Simulation summary

Task: estimate the r2SCAN meta-GGA result for Pd4In3Sb (Cmmm, orthorhombic).
Answer: formation energy -0.32 eV atom⁻¹

Task: estimate the r²SCAN+rVV10 result for Sr2PdAuSb2 (P-6m2, hexagonal).
Answer: formation energy -1.00 eV atom⁻¹

Task: estimate the r2SCAN meta-GGA result for LuBi2O4Br (P4/mmm, tetragonal).
Answer: dω_max/dP 4.4 cm-1/GPa, mode gamma of the highest-energy phonon 0.54, lowest mode Grüneisen constant from 50 cm-1 upwards 0.32 and K0 69 GPa

Q: What does r2SCAN meta-GGA give for TbCuSb2 (P4/nmm, tetragonal)?
A: The ρ is 8.47 g cm⁻³.

Q: What does r²SCAN+rVV10 shifted to the HSE06 gap give for K3Tm2BiSe6 (C2/m, monoclinic)?
A: The index of refraction at 589 nm for light polarized perpendicular to the ab-plane is 2.50, the nb(589 nm) is 2.74 and the refractive index n along [100] at λ = 589 nm is 2.74.

Task: estimate the r²SCAN+rVV10 result for PbThTe3 (P21/m, monoclinic).
Answer: formation energy -1.03 eV atom⁻¹

Q: What does HSE06 hybrid DFT give for rock-salt TiC (Fm-3m) (+0.75% uniaxial strain along [001])?
A: The softest optical mode frequency at q = 0 (negative if unstable) is 509.4 cm^-1.

Q: What does HSE12 give for Fe6InSb (P4/mmm, tetragonal)?
A: The DOS near EF (about ±0.2 eV) is 0.217 states/eV per atom, the spin polarisation of the electronic states near the Fermi level is -33.97 % and the maximum atom-resolved spin moment is 3.229 μB.